DFT results

According to r²SCAN+rVV10, RbYbS<sub>2</sub> (R-3m, No. 166) has an absorption cross section per unit volume of a small sphere in water from 400 to 700 nm of 2.7 μm²/μm³ and an absorption cross section per unit volume of a small sphere in water from 700 to 1350 nm of 3.7 μm²/μm³. According to DFT (r2SCAN), BaRuO<sub>4</sub>Br (C2/m, No. 12) has a calculated minimum direct band gap of 0.30 eV. According to r²SCAN with HSE06 band edges, a Ti<sub>3</sub>Sb contact on Si(111) (remark: this method failed its lab check) has an E<sub>c</sub> − E<sub>F</sub> at the interface of 0.18 eV and an E<sub>F</sub> − E<sub>v</sub> at the interface of 0.94 eV. According to DFT (r2SCAN), Pb<sub>3</sub>ZrTi<sub>2</sub>O<sub>9</sub> (Pm, No. 6) (remark: doubtful) has an electron band mass of 1.08 m₀. According to hybrid DFT (HSE06), monoclinic wolframite ScNbO<sub>4</sub> has a ΔH<sub>f</sub> of -3.23 eV/atom. According to a dielectric-dependent hybrid + SOC, SrSnO3/Ba0.5Ca0.5HfO3 on SrSnO3(001) (remark: this method failed a lab check: barrier for electrons) has a conduction band discontinuity ΔE<sub>c</sub> (positive if higher in Ba<sub>0.5</sub>Ca<sub>0.5</sub>HfO<sub>3</sub>) of 1.882 eV. At the MACE-MPA-0 (machine-learned potential) level, CdGaAsSe (R3m, No. 160) shows a lowest zone-center optical phonon frequency (negative if imaginary) of 46.09 cm-1. According to DFT (r2SCAN), CsRbSiO3 (C2/m) has a mean Bader basin volume V<sub>Bader</sub> of Cs of 34.2 Å³, a mean Bader basin volume V<sub>Bader</sub> of Rb of 25.5 Å³, a mean Bader basin volume V<sub>Bader</sub> of Si of 3.1 Å³ and a mean Bader basin volume V<sub>Bader</sub> of O of 18.3 Å³. According to DFT (r2SCAN), ZrPdAl<sub>2</sub> (Cmcm, No. 63) has a real relative permittivity (n² − k²) at 633 nm of 0.53 and an imaginary part of the dielectric function at 633 nm of 24. According to DFT (r2SCAN), TlAgTe(101) surface (Pnma, No. 62) has a surface energy per unit area of 0.27 J/m^2. At the DFT (LDA) level, SrGaP (P4/nmm, No. 129) (remark: without LO-TO splitting) shows a highest Γ-point phonon frequency of 359 cm-1. At the DFT (r2SCAN) level, CuWO<sub>4</sub> (P-1, No. 2) shows a ΔH<sub>f</sub> of -1.75 eV/atom. According to DFT (r2SCAN), La<sub>3</sub>PtGe (Pnma, No. 62) has a ΔH<sub>f</sub> of -0.93 eV/atom. At the RPA+ on HSE06's orbitals level, diffusion of interstitial boron in MgO (+3 charge state) (remark: this method missed its lab check) shows a migration energy barrier for 3D percolation of 2.60 eV. According to DFT (r2SCAN), the (10-11) surface of Mo6Fe7 (R-3m) (ending in Mo over Fe) has a mean in-plane tensile surface stress of 1.1 N/m. According to DFT (r2SCAN), Er<sub>2</sub>Pt (Pnma, No. 62) has a mean net atomic charge of Er from Bader analysis of 1.39 e and a mean net atomic charge of Pt from Bader analysis of -2.78 e. At the DFT (r2SCAN) level, a Hf<sub>3</sub>Ge<sub>2</sub> contact on 3C-SiC(001) shows a specific interface energy γ<sub>i</sub> of 1.65 J/m^2. According to DFT (r2SCAN), MgIrB (P-6m2, No. 187) has a DOS(E<sub>F</sub>) of 0.25 per eV per atom. At the DFT (r2SCAN) level, BeMnGa<sub>4</sub>Se<sub>8</sub> (P-4, No. 81) shows a ΔE<sub>hull</sub> of 11 meV per atom, a cohesive energy (E<sub>coh</sub>) of 3.53 eV/atom and a ρ of 4.87 g/cm3. At the r²SCAN + SOC level, free carriers (electrons) in Ca<sub>3</sub>Al<sub>2</sub>Ge<sub>2</sub> (Immm, No. 71) (remark: The undoped crystal's own electrons and holes change the coefficient by 10 μV/K or more up to 10²¹ per cm³ at 300 K, up to 10²¹ at 600 K and up to 10²¹ at 900 K, and the second set's often at heavier doping and lower temperature too. Those values, of which some even have their sign reversed, hang on the overlap, and on giving electrons and holes the same relaxation time. r2SCAN can close a real gap. HSE06 gives these bands no gap) shows a maximum PF/τ at 900 K of 0.19 ×10¹⁰ W/(m K² s). At the r²SCAN+rVV10 level, ZrWMoO<sub>8</sub> (P3m1, No. 156) shows a ΔE<sub>hull</sub> of 58 meV per atom, a cohesive energy (E<sub>coh</sub>) of 6.52 eV/atom, a ρ of 4.96 g/cm3 and a SOC-corrected formation energy of -2.586 eV/atom. At the r²SCAN+U level, MgMnTeO<sub>6</sub> (P-31c, No. 163) shows a Θ<sub>CW</sub> of -17 K. At the r²SCAN+rVV10 level, Ac3ONSe2 (C2/m) shows an Ac 6d orbital occupancy per atom of 1.5, a band center ε_6d − E<sub>VBM</sub> of occupied Ac states of -2.28 eV, an Ac 5f orbital occupancy per atom of 0.4, a band center ε_5f − E<sub>VBM</sub> of occupied Ac states of -1.93 eV, an O 2p orbital occupancy per atom of 4.7 and a band center ε_2p − E<sub>VBM</sub> of occupied O states of -2.55 eV. At the MS-PBEl level, V2Ga (I4/mmm) shows a ΔH<sub>f</sub> of -0.26 eV/atom.